Simulation summary

With r2SCAN+rVV10, we obtain for I-42d ZnSnSb2(110) on F-43m InSb(110) a work of separation of 1.17 J/m², a shortest distance across of 2.62 Å and an interface dipole of 0.16 eV.
With DFT-r2SCAN, we obtain for Ba$_2$BN$_2$F (space group Pnma) (300 K) a cubic forces at classical thermal displacements percent of harmonic of 19.